Calculations on Ba4Hg (I4/m) with r2SCAN+SOC yield a conventional cell volume (Z = 2) of 521.8 Å³ and a volume per atom of 52.18 Å³.
With r2SCAN+rVV10, we obtain for PtCu2Al4 (C2/m) a conventional cell volume (14 atoms) of 195.2 Å³ and a volume per atom of 13.94 Å³.
Calculations on ordered LiBa0.5Ca0.5Sb (P-3m1) with DFT (r2SCAN) yield a unit-cell volume (6 atoms) of 168.1 Å³.
Calculations on FeSi26C27 (F-43m) with DFT (r2SCAN) yield a volume of the conventional unit cell (216 atoms) of 2244 Å³.
Calculations on Ti6AlInN2 (Fm-3m) with DFT-PBEsol yield a unit cell volume of 559.2 Å³ and a number of formula units Z of 4.
With DFT-PBEsol, we obtain for RbRhS2 (R3m) a unit-cell volume (hexagonal axes) of 246.4 Å³ and a number of atoms in the cell of 12.
With CHGNet 0.3.0 (machine-learned potential), we obtain for SnNb2O6 (C2/c) a unit cell volume of 493.5 Å³ and a number of atoms in the cell of 36.
With optB88-vdW, we obtain for CaGe (Cmcm) a unit cell volume (8 atoms) of 202.8 Å³.
With DFT-PBEsol, we obtain for Ga2PSb (P3m1) a unit cell volume of 96.58 Å³ and a number of formula units Z of 1.
With hybrid DFT (HSE06), we obtain for LiAg2NbSe4 (P-42m) a cell volume V of 245.3 Å³ and a number of atoms in the cell of 8.
Calculations on Rb2PdS6 (I4/m) with r2SCAN+rVV10 yield a unit cell volume of 1038 Å³, a number of atoms in the cell of 36 and a volume per atom of 28.83 Å³.
Calculations on WCrN2 (P3m1) with DFT-PBE (remark: doubtful) yield a volume of the conventional unit cell of 74.37 Å³ and a number of atoms in the cell of 8.
Calculations on VNiSi (Pnma) with SevenNet-l3i5 (machine-learned potential) yield a unit cell volume (Z = 4) of 146.6 Å³.
With hybrid DFT (HSE06), we obtain for La2SnO (Cmcm) a unit cell volume of 439.8 Å³ and a number of atoms in the cell of 16.
Calculations on cubic double perovskite Ba2YRuO6 with SevenNet-0 (machine-learned potential) yield a cell volume of 604.3 Å³ and a number of formula units Z of 4.
Calculations on Zn5Se4S (R3m) with r2SCAN+rVV10 yield a cell volume V (hexagonal axes) of 655.5 Å³ and a number of formula units Z of 3.
With DFT-PBEsol, we obtain for KScRu2O6 (P4/mmm) a unit cell volume (Z = 1) of 113.0 Å³.
With PBE+D3, we obtain for CuAlTe2 (I-42d) a cell volume V (Z = 4) of 430.2 Å³.
With DFT-PBEsol, we obtain for BaSr2TiO5 (P4/mmm) a unit-cell volume (9 atoms) of 135.7 Å³.
Calculations on ordered Sn0.3125Ge0.4375Si0.25 (P3m1) with DFT-PBEsol yield a unit cell volume (16 atoms) of 407.6 Å³.
Calculations on ZrSnSe4 (P-4m2) with PET-OMat-S (machine-learned potential) yield a cell volume of 154.8 Å³ and a number of atoms in the cell of 6.
Calculations on ReWMo2P4I4 (Pm) with optB88-vdW yield a volume of the unit cell (Z = 1) of 285.1 Å³.
With MS0, we obtain for Ti3NbRu (R3m) a volume of the conventional unit cell (hexagonal axes) of 241.0 Å³ and a number of atoms in the cell of 15.
With DFT (r2SCAN), we obtain for La2Mg3Ge3 (P2/m) a conventional cell volume (32 atoms) of 808.3 Å³.
With r2SCAN+U, we obtain for chalcocyanite (CuSO4) a conventional cell volume of 271.7 Å³ and a number of atoms in the cell of 24.
Calculations on Pb2SnSTe2 (P3m1) with DFT (r2SCAN) yield a unit cell volume (6 atoms) of 188.0 Å³.
With MACE-MPA-0 (machine-learned potential), we obtain for Mn2Fe10CoNi (Amm2) a conventional cell volume (Z = 2) of 319.0 Å³ and a volume per atom of 11.39 Å³.
Calculations on TaPTe (C2/m) with PET-MAD-S 1.6 (machine-learned potential) yield a volume of the conventional unit cell (Z = 4) of 236.7 Å³.
With DFT (r2SCAN), we obtain for TbMg (Fd-3m) a unit cell volume (16 atoms) of 442.2 Å³.
With DFT (r2SCAN), we obtain for CrSi2 (I4/mmm) a cell volume V (6 atoms) of 69.66 Å³ and a volume per atom of 11.61 Å³.
With DFT-PBEsol, we obtain for Au2Co7Sn3 (P3m1) a unit cell volume (12 atoms) of 169.2 Å³.
With MACE-MPA-0 (machine-learned potential), we obtain for La2RuGaSb (P4/mmm) a cell volume of 143.9 Å³, a number of formula units Z of 1 and a volume per atom of 28.78 Å³.